r2SCAN+rVV10 gives ScSiSe3 (No. 148) (at 600 K) a median free path (heat carriers) of 36 nm, a median speed (heat carriers) of 2.6 km/s and a median lifetime (heat carriers) of 11 ps.

DFT (r2SCAN) predicts that scheelite-type barium molybdate(VI) (No. 88) (at 600 K) has a median free path (heat carriers) of 6.9 nm, a median speed (heat carriers) of 2.2 km/s and a median lifetime (heat carriers) of 2.7 ps.

r2SCAN+U+rVV10 gives molybdenum(III) bromide (No. 193) (at 600 K) a median free path (heat carriers) of 6.9 nm, a median speed (heat carriers) of 2.3 km/s and a median lifetime (heat carriers) of 3.1 ps.

DFT (r2SCAN) predicts that Ho3CuGeS7 (No. 173) (at 600 K) has a median free path (heat carriers) of 17 nm, a median speed (heat carriers) of 2.3 km/s and a median lifetime (heat carriers) of 6.6 ps.

DFT (r2SCAN) predicts that h-TiAl2 (at 600 K) has a median free path (heat carriers) of 12 nm, a median speed (heat carriers) of 3.6 km/s and a median lifetime (heat carriers) of 4.1 ps.

r2SCAN+rVV10 predicts that Y3Au3Bi4 (No. 220) (at 600 K) has a median free path (heat carriers) of 25 nm, a median speed (heat carriers) of 1.7 km/s and a median lifetime (heat carriers) of 14 ps.

DFT (r2SCAN) predicts that MnRh2Te2Se2 (No. 12) (at 600 K) has a median free path (heat carriers) of 8.0 nm, a median speed (heat carriers) of 2.0 km/s and a median lifetime (heat carriers) of 3.7 ps.

DFT (r2SCAN) gives Ba2IrO5 (No. 62) (at 300 K) a median free path (heat carriers) of 13 nm, a median speed (heat carriers) of 2.2 km/s and a median lifetime (heat carriers) of 5.9 ps.

DFT (r2SCAN) gives Li2CuSb (No. 216) (at 300 K) a median free path (heat carriers) of 11 nm, a median speed (heat carriers) of 2.2 km/s and a median lifetime (heat carriers) of 5.6 ps.

r2SCAN+rVV10 predicts that AlPSe3S (No. 1) (at 600 K) has a median free path (heat carriers) of 20 nm, a median speed (heat carriers) of 2.1 km/s and a median lifetime (heat carriers) of 8.6 ps.

DFT (r2SCAN) gives calcium magnesium tungstate (No. 14) (at 300 K) a median free path (heat carriers) of 36 nm, a median speed (heat carriers) of 3.3 km/s and a median lifetime (heat carriers) of 9.9 ps.

DFT (r2SCAN) predicts that CeEr3S6 (No. 11) (at 600 K) has a median free path (heat carriers) of 18 nm, a median speed (heat carriers) of 2.2 km/s and a median lifetime (heat carriers) of 8.6 ps.

r2SCAN+rVV10 predicts that ZnIr2Te4 (No. 227) (at 600 K) has a median free path (heat carriers) of 92 nm, a median speed (heat carriers) of 2.0 km/s and a median lifetime (heat carriers) of 39 ps.

DFT (r2SCAN) gives zirconium disulphide (No. 227) (at 600 K) a median free path (heat carriers) of 24 nm, a median speed (heat carriers) of 2.7 km/s and a median lifetime (heat carriers) of 8.2 ps.

DFT (r2SCAN) predicts that NaScP2S6 (No. 43) (at 600 K) has a median free path (heat carriers) of 7.5 nm, a median speed (heat carriers) of 2.1 km/s and a median lifetime (heat carriers) of 3.4 ps.

DFT (r2SCAN) predicts that Sr6CdZr(BO3)6 (R-3) (at 300 K) has a median free path (heat carriers) of 16 nm, a median speed (heat carriers) of 2.8 km/s and a median lifetime (heat carriers) of 3.9 ps.